{"compound": "hexagonal Cs2NaGaF6", "method": "r²SCAN", "mean phonon frequency (Cs) [cm-1]": 69, "mean phonon frequency (Na) [cm-1]": 207, "mean phonon frequency (Ga) [cm-1]": 255, "mean phonon frequency (F) [cm-1]": 268}
{"compound": "CuInZrS3", "space_group": "P21/m, no. 11", "method": "r²SCAN", "bulk over shear modulus": 1.76, "longitudinal sound speed [km/s]": 3.95, "transverse sound speed [km/s]": 2.25, "mean sound speed [km/s]": 2.50, "Debye temperature [K]": 265, "minimum lattice thermal conductivity [W/(m K)]": 0.60}
{"compound": "Ti5SnTe3", "space_group": "Cm, no. 8", "method": "GGA-PBEsol", "bulk modulus [GPa]": 75}
{"compound": "C14H16N2O5S", "space_group": "P-1, no. 2", "method": "r2SCAN + SOC", "valence spin splitting [meV]": 0.00, "valence spin splitting coefficient α [eV Å]": 0.00, "conduction spin splitting [meV]": 0.00, "conduction spin splitting coefficient α [eV Å]": 0.00}
{"compound": "LaGeF7", "space_group": "P21/c", "method": "r2SCAN + SOC", "valence spin splitting [meV]": 0.00, "valence spin splitting coefficient α [eV Å]": 0.00, "conduction spin splitting [meV]": 0.00, "conduction spin splitting coefficient α [eV Å]": 0.00}
{"compound": "Sr2SnS3", "space_group": "Immm, no. 71", "method": "r2SCAN + SOC", "undoped Seebeck coefficient (a, 900 K) [μV/K]": -446, "undoped Seebeck coefficient (b, 900 K) [μV/K]": -283, "undoped Seebeck coefficient (c, 900 K) [μV/K]": 314}
{"compound": "SrInAlTe4", "space_group": "P4/nbm, no. 125", "method": "r2SCAN + SOC", "remark": "The undoped crystal's own electrons and holes change the coefficient by 10 μV/K or more up to 10¹⁸ per cm³ at 900 K, and the second set's often at heavier doping and lower temperature too. Those values hang on the gap, and on giving electrons and holes the same relaxation time. r2SCAN usually makes a gap too narrow. HSE06 gives these bands a gap of 1.27 eV", "undoped conductivity over relaxation time (600 K) [×10¹⁸ per Ω m s]": 0.00049, "undoped conductivity over relaxation time (900 K) [×10¹⁸ per Ω m s]": 0.021}
{"compound": "ZrSnGe", "space_group": "P21/m, no. 11", "method": "r²SCAN", "density [g/cm³]": 6.40, "energy above competing phases [meV/atom]": 100, "cohesive energy [eV/atom]": 4.76, "states at Fermi level [per eV per atom]": 0.33}
{"compound": "ZrCu2Zn", "space_group": "Fm-3m", "system": "dilute Ni solute", "method": "r²SCAN", "remark": "it replaces Cu; with a chemical potential of -0.11 eV for the replaced atom", "heat of solution from its element [eV]": -0.27}
{"compound": "MgTiAuIn", "space_group": "P4mm", "method": "r²SCAN", "field gradient Vzz (Mg) [×10²¹ V/m²]": 0.31, "field gradient's asymmetry (Mg)": 0.17, "quadrupole coupling size (Mg) [MHz]": 1.49, "highest NQR line (Mg) [MHz]": 0.443, "field gradient Vzz (Ti) [×10²¹ V/m²]": 1.35, "field gradient's asymmetry (Ti)": 0.11}
{"compound": "AlBN2", "space_group": "R3m, no. 160", "system": "at 1.5 GPa", "method": "GGA-PBEsol", "lowest optical phonon at the zone centre (negative if imaginary) [cm⁻¹]": 301.8, "mean electronic relative permittivity": 4.826, "long-wavelength refractive index (mean over directions)": 2.197, "birefringence (extraordinary less ordinary index)": -0.011}
{"compound": "GaN(000-1) with an Au overlayer", "method": "r2SCAN with HSE06 band edges", "remark": "this method failed its lab check", "electron barrier [eV]": 0.69, "hole barrier [eV]": 2.46, "expt.": "Au on GaN: Schottky barrier for holes 1.9 eV (p-type, chemically cleaned, air-exposed, SXPS); Au on GaN (α): Schottky barrier for electrons 1.02 eV (n-type)"}
{"compound": "Ga3N2As", "space_group": "R32", "method": "HSE12s", "computed band gap [eV]": 2.51}
{"compound": "tetragonal CsAuI3 perovskite", "space_group": "I4/mmm", "system": "electrons", "method": "HSE06 + SOC", "highest power factor over relaxation time (300 K) [×10¹⁰ W/(m K² s)]": 18, "highest power factor over relaxation time (600 K) [×10¹⁰ W/(m K² s)]": 33, "highest power factor over relaxation time (900 K) [×10¹⁰ W/(m K² s)]": 45}
{"compound": "KNiCoCl6", "space_group": "P312, no. 149", "method": "r2SCAN+U+rVV10", "site moments (Ni) [μB]": 1.67, "site moments (Cl) [μB]": 0.04}
{"compound": "BeAl2SiN4", "space_group": "I-42m", "system": "Be on Al's site", "method": "r2SCAN with HSE06 band edges", "remark": "further charges may be stable", "zero phonon line (electron capture at charge 0) [eV]": 3.27, "relaxation energy (electron capture at charge 0) [eV]": 1.15, "mean phonon energy (electron capture at charge 0) [meV]": 75, "lower bound on the Huang Rhys factor (electron capture at charge 0)": 15.4, "classical barrier to nonradiative capture (electron capture at charge 0) [eV]": 0.97, "emission peak if radiative (electron capture at charge 0) [eV]": 2.12}